Crystal; Space group; System; Theory; Remark; Result
monoclinic Al8BC5; Cm, #8; -; r²SCAN+rVV10; -; "density 2.88 g/cm³; energy above competing phases 144 meV/atom; cohesive energy 5.42 eV/atom; states at Fermi level 0.09 per eV per atom"
trigonal Cs3F9PbZn2; P-3m1, #164; -; DFT-r2SCAN; -; volume 17 Å³/atom
triclinic C11H15CuN3O5; P-1, #2; -; r²SCAN+rVV10 shifted to the HSE06 gap; -; "refractive index at long wavelengths 1.72; electronic permittivity 2.97; refractive index at 589 nm 1.76; birefringence at long wavelengths 0.375; birefringence at 589 nm 0.423; Abbe number 24"
a-In0.77Si0.17Ge0.06O1.61; -; -; r²SCAN+rVV10; "a learned potential made the glass; this method failed its lab check; its conductivities tend to be low"; "Allen-Feldman thermal conductivity at 300 K 0.690 W/(m K); thermal diffusivity at 300 K 0.290 mm²/s"
monoclinic In2IrSr8; C2/m, #12; -; DFT-r2SCAN; -; "mean Bader charge (Sr) 1.09 e; mean Bader charge (Ir) -3.29 e; mean Bader charge (In) -2.70 e"
orthorhombic ordered Ge0.8Sn0.2Te; Immm, #71; -; PET-OMAD-S (machine-learned potential); -; "shear modulus (Hill average) 29.03 GPa; Young's modulus (Hill average) 72.82 GPa; Poisson's ratio (Hill average) 0.254; longitudinal speed of sound in a polycrystal 3.675 km/s; transverse speed of sound in a polycrystal 2.109 km/s; elastic Debye temperature 233.5 K"
tetragonal AuCuNNi2; P4/mmm, #123; -; DFT-r2SCAN; -; "wavelength (dip in reflectance) 450 nm; reflectance (dip in reflectance) 34 %"
orthorhombic Ni2Zn; Pnma, #62; -; DFT-r2SCAN; -; "states at the Fermi level per eV per atom of its element (Ni 3d) 0.65; states at the Fermi level per eV per atom of its element (Zn 3d) 0.012"
orthorhombic Ag3Ca4Zn; Pmm2, #25; -; DFT-r2SCAN; -; "mean Bader basin volume (Ca) 16.5 Å³; mean Bader basin volume (Ag) 37.6 Å³; mean Bader basin volume (Zn) 34.5 Å³"
orthorhombic Cs2GdNaSb2; Ibam, #72; -; r²SCAN+rVV10; -; net moment 0.0 μB/atom
orthorhombic NbPt2; Immm, #71; (011) surface plane, terminated by Pt over Nb; DFT-r2SCAN; -; surface energy 2.7 J/m2
HfTaMn2; P4/mmm; -; DFT-r2SCAN; -; volume 15 Å³/atom
tetragonal AlFeMn; P4/nmm, #129; -; r²SCAN+DMFT at 600 K with a fixed double counting; -; magnetic ions' share of the states at the poorer edge of the gap by DMFT, taken as 0 if there is no gap or a wide band sets it 0.00 %
monoclinic Br4CeCl2Rb2; C2/m, #12; -; r²SCAN+rVV10; -; energy of formation -2.1 eV/atom
triclinic Ba3O4P2Se4; P-1, #2; n-type carriers; r²SCAN + spin-orbit coupling; -; "Seebeck coefficient at 900 K (doping 1e+18 per cm³) -628 μV/K; Seebeck coefficient at 900 K (doping 1e+19 per cm³) -430 μV/K; Seebeck coefficient at 900 K (doping 1e+20 per cm³) -233 μV/K; Seebeck coefficient at 900 K (doping 1e+21 per cm³) -50 μV/K"
Ti2Mo3Si4; P21/c; (010) surface, 13.2 Å film; DFT-PBEsol; -; density of states within about 0.2 eV of the Fermi level 0.677 states/eV per atom
triclinic C16H30Al2N2O2; P-1, #2; -; r²SCAN+rVV10; -; "elastic constant (C24) -0.9 GPa; elastic constant (C25) 1.7 GPa; elastic constant (C26) 1.0 GPa; elastic constant (C34) 1.6 GPa; elastic constant (C35) 3.9 GPa; elastic constant (C36) -0.1 GPa"
trigonal BaO9Sr2V3; P-3m1, #164; -; PBEsol+DMFT; -; "largest lasting moment of a d shell in the paramagnet 0.418 μB; largest instantaneous moment of a d shell 1.585 μB; mass enhancement of the quasiparticles 1.636"
orthorhombic Pd3Ti2; Cmcm, #63; -; DFT-r2SCAN; -; "resistivity at 300 K (a) 63 μΩ cm; resistivity at 300 K (b) 45 μΩ cm; resistivity at 300 K (c) 44 μΩ cm"
orthorhombic Ag3Al2Ga; Pmmn, #59; (010) surface plane, 13.1 Å thick layer; DFT-PBEsol; -; surface energy 1.1 J/m2
Sc2IrGa3; P63/mmc; -; DFT-r2SCAN; -; "colour CIELAB (L*) 77; colour CIELAB (a*) -3; colour CIELAB (b*) 6; colour CIELAB (C*) 7"
orthorhombic HfMg6Y; Cmmm, #65; -; DFT-r2SCAN; -; resistivity times mean free path along worst axis 25.1 ×10⁻¹⁶ Ω m²
MgSc2Pd3; P4/mmm; +3.6% uniaxial strain along [110], other dimensions held; DFT-HSE06; doubtful; density of states within about 0.2 eV of the Fermi level 0.431 states/eV per atom
rhombohedral Ba2BiLuO6; R-3, #148; -; Meep, on r²SCAN with the gap of HSE06; -; "wire grid's extinction ratio at 193 nm 1.2 dB; wire grid's transmittance at 193 nm 91 %"